Simulation summary

Formula, Symmetry, Theory, Result
intermetallic MgNbIr₂, P4/mmm, r²SCAN, average partial charge on magnesium by Bader partitioning 1.61 e; average partial charge on niobium by Bader partitioning 1.48 e; average partial charge on iridium by Bader partitioning -1.54 e
ZnSiO3, Ibam, r²SCAN, average partial charge on zinc by Bader partitioning 1.37 e; average partial charge on silicon by Bader partitioning 3.34 e; average partial charge on oxygen by Bader partitioning -1.57 e
(C₁₂H₁₄N₂)Cl₂, P1̄, r²SCAN+rVV10, average partial charge on carbon by Bader partitioning 0.17 e; average partial charge on hydrogen by Bader partitioning 0.16 e; average partial charge on nitrogen by Bader partitioning -1.37 e; average partial charge on chlorine by Bader partitioning -0.77 e
Ba2PdZn6Ga, R-3m, r²SCAN, average partial charge on barium by Bader partitioning 1.21 e; average partial charge on palladium by Bader partitioning -0.99 e; average partial charge on zinc by Bader partitioning -0.14 e; average partial charge on gallium by Bader partitioning -0.57 e
La₄O₄ICl₃, P4mm, r²SCAN+rVV10, average partial charge on lanthanum by Bader partitioning 2.11 e; average partial charge on oxygen by Bader partitioning -1.34 e; average partial charge on iodine by Bader partitioning -0.69 e; average partial charge on chlorine by Bader partitioning -0.79 e
Na3Mn2TiSe6, C2/m, r²SCAN, average partial charge on sodium by Bader partitioning 0.85 e; average partial charge on manganese by Bader partitioning 1.22 e; average partial charge on titanium by Bader partitioning 1.78 e; average partial charge on selenium by Bader partitioning -1.13 e
intermetallic V₂CoRh₆, Fmmm, r²SCAN, average partial charge on vanadium by Bader partitioning 1.26 e; average partial charge on cobalt by Bader partitioning 0.08 e; average partial charge on rhodium by Bader partitioning -0.43 e
TlSrTaS₄ (thallium strontium tantalum sulfide), P2₁/m, r²SCAN+rVV10, average partial charge on thallium by Bader partitioning 0.69 e; average partial charge on strontium by Bader partitioning 1.56 e; average partial charge on tantalum by Bader partitioning 2.03 e; average partial charge on sulfur by Bader partitioning -1.07 e
intermetallic Sc₆Ru₅Au, Immm, r²SCAN, average partial charge on scandium by Bader partitioning 1.51 e; average partial charge on ruthenium by Bader partitioning -1.49 e; average partial charge on gold by Bader partitioning -1.58 e
TiRuAs (titanium ruthenium arsenide), Pnma, r²SCAN, average partial charge on titanium by Bader partitioning 1.43 e; average partial charge on ruthenium by Bader partitioning -0.63 e; average partial charge on arsenic by Bader partitioning -0.79 e
intermetallic La₂ZrNi₉, R3̄m, r²SCAN, average partial charge on lanthanum by Bader partitioning 1.12 e; average partial charge on zirconium by Bader partitioning 1.69 e; average partial charge on nickel by Bader partitioning -0.44 e
CrGeON, P4/mmm, r²SCAN, average partial charge on chromium by Bader partitioning 1.46 e; average partial charge on germanium by Bader partitioning 1.42 e; average partial charge on oxygen by Bader partitioning -1.36 e; average partial charge on nitrogen by Bader partitioning -1.52 e